Simulation summary

crystal  space group  theory  remark  result  experimental value
tetragonal MgNiAl<sub>5</sub>  I4/mmm, No. 139  r2SCAN meta-GGA  -  density 3.19 g/cm³; energy above competing phases 25 meV/atom; cohesive energy 3.69 eV/atom; states at Fermi level 0.31 per eV per atom  -
a-(SiO<sub>2</sub>)<sub>0.936</sub>(Al<sub>2</sub>O<sub>3</sub>)<sub>0.064</sub>  -  a learned potential  -  density 2.227 g/cm³; number density 66.828 atoms/nm³; mean coordination of the cations 3.996  -
rhombohedral Fe<sub>6</sub>ZnAlC<sub>2</sub>  R-3m, No. 166  r2SCAN meta-GGA  -  density 6.67 g/cm³; energy above competing phases 116 meV/atom; cohesive energy 4.80 eV/atom; states at Fermi level 0.56 per eV per atom  -
monoclinic Fe<sub>6</sub>Pd  C2/m, No. 12  r2SCAN meta-GGA  -  density 8.47 g/cm³; energy above competing phases 1 meV/atom; cohesive energy 4.62 eV/atom; states at Fermi level 0.42 per eV per atom  -
a-(Ta<sub>2</sub>O<sub>5</sub>)<sub>0.577</sub>(ZrO<sub>2</sub>)<sub>0.293</sub>(Al<sub>2</sub>O<sub>3</sub>)<sub>0.049</sub>(SiO<sub>2</sub>)<sub>0.081</sub>  -  r²SCAN+rVV10  a learned potential made the glass  density 6.77 g/cm³  -
triclinic NiSc<sub>2</sub>O<sub>4</sub>  P-1, No. 2  r²SCAN+U  -  density 4.57 g/cm³; energy above competing phases 49 meV/atom  -
amorphous Si0.7B0.24Zr0.06OxNy (N/(N+O) = 0.22)  -  r²SCAN+rVV10  a learned potential made the glass  density 2.454 g/cm³; Young's modulus 77.983 GPa; mean coordination of the cations 3.785; mean bond length 1.637 Å; formation energy -2.414 eV/atom  -
cubic Ti<sub>3</sub>V<sub>3</sub>N  Fd-3m, No. 227  r2SCAN meta-GGA  -  density 5.52 g/cm³; energy above competing phases 83 meV/atom; cohesive energy 5.24 eV/atom; states at Fermi level 1.10 per eV per atom  -
tetragonal Fe<sub>5</sub>Co<sub>4</sub>  I4/mmm, No. 139  r2SCAN meta-GGA  -  density 8.33 g/cm³; energy above competing phases 53 meV/atom; cohesive energy 4.85 eV/atom; states at Fermi level 0.43 per eV per atom  -
α-ThSi2-type LaSi2  I41/amd  r2SCAN meta-GGA  -  density 4.94 g/cm³; energy above competing phases -13 meV/atom; cohesive energy 5.13 eV/atom; states at Fermi level 0.44 per eV per atom  density = 5.14 g/cm³ (tetragonal, theoretical density)
Ta2Mn3Ni  R-3m  r2SCAN meta-GGA  -  density 11.6 g/cm³  -
open-framework Si (Si24)  -  r2SCAN meta-GGA  -  density 2.15 g/cm³; energy above competing phases 110 meV/atom; cohesive energy 4.56 eV/atom  density = 2.163 g/cm³ (Si24); Si (Fd-3m): cohesive energy = 4.63 eV per atom (0 K)
ReAu5Bi3Sb9  P-3  r2SCAN meta-GGA  -  density 10.46 g/cm³; energy above competing phases 58 meV/atom; cohesive energy 3.01 eV/atom; states at Fermi level 0.41 per eV per atom  -
monoclinic TiV<sub>2</sub>O<sub>6</sub>  C2/m, No. 12  r²SCAN+U  -  density 4.27 g/cm³; energy above competing phases 44 meV/atom  -
monoclinic TiPd<sub>3</sub>Si<sub>3</sub>  P2<sub>1</sub>/m, No. 11  r2SCAN meta-GGA  -  density 7.09 g/cm³; energy above competing phases 153 meV/atom; cohesive energy 4.94 eV/atom; states at Fermi level 0.33 per eV per atom  -
monoclinic Y<sub>2</sub>PtP<sub>2</sub>S  P2<sub>1</sub>/m, No. 11  r²SCAN+rVV10  -  density 6.47 g/cm³; energy above competing phases 203 meV/atom; cohesive energy 5.70 eV/atom; states at Fermi level 0.02 per eV per atom  -
a-(SiO<sub>2</sub>)<sub>0.589</sub>(TiO<sub>2</sub>)<sub>0.221</sub>(CaO)<sub>0.137</sub>(B<sub>2</sub>O<sub>3</sub>)<sub>0.053</sub>  -  r²SCAN+rVV10  a learned potential made the glass  density 2.601 g/cm³; Young's modulus 63.752 GPa; mean coordination of the cations 4.372; mean bond length 1.809 Å; formation energy -3.034 eV/atom  -
orthorhombic NbTcB<sub>3</sub>  Cmcm, No. 63  r2SCAN meta-GGA  -  density 7.80 g/cm³; energy above competing phases 1 meV/atom; cohesive energy 6.89 eV/atom; states at Fermi level 0.27 per eV per atom  -
cubic Ti<sub>3</sub>GaC  Pm-3m, No. 221  r2SCAN meta-GGA  -  density 5.25 g/cm³; energy above competing phases 53 meV/atom; cohesive energy 5.60 eV/atom; states at Fermi level 0.56 per eV per atom  -
SrMg3Ag2  P6/mmm  r2SCAN meta-GGA  -  density 4.30 g/cm³; energy above competing phases 19 meV/atom; cohesive energy 2.30 eV/atom; states at Fermi level 0.48 per eV per atom  -
monoclinic Fe<sub>2</sub>WO<sub>5</sub>  Cc, No. 9  r²SCAN+U  -  density 6.78 g/cm³; energy above competing phases 53 meV/atom  -
amorphous Si50Ti50 oxide  -  r²SCAN+rVV10  a learned potential made the glass  density 2.841 g/cm³; Young's modulus 71.343 GPa; mean coordination of the cations 4.451; mean bond length 1.748 Å; formation energy -3.093 eV/atom  -
orthorhombic SrPdO<sub>2</sub>  Cmme, No. 67  r2SCAN meta-GGA  -  density 6.63 g/cm³  -
a-Ge<sub>20</sub>Te<sub>21</sub>Se<sub>59</sub>  -  r²SCAN+rVV10  a learned potential made the glass  density 4.59 g/cm³  -